Calculated properties

Crystal & Symmetry & Case & Functional & Result \\
\hline
Ag$_{2}$PS$_{5}$ & Cm, no. 8 & - & r2SCAN+rVV10 & colour CIELAB (L*) 52; colour CIELAB (a*) -2; colour CIELAB (b*) 3; colour CIELAB (C*) 3 \\
CsSbSe2 & P21/c & (100) surface, ending in Sb over Se & r2SCAN+rVV10 & tensile surface stress averaged over directions 0.2 N/m \\